In3 Mg8 Sn2 (Cmmm, No. 65) | r2SCAN | V/N 25.1 Å³/atom
Hg7 Se5 Te2 (R3m, No. 160) | Stillinger-Weber (force field) | lowest Γ-point phonon frequency excluding acoustic modes (imaginary reported as negative) 17.51 cm⁻¹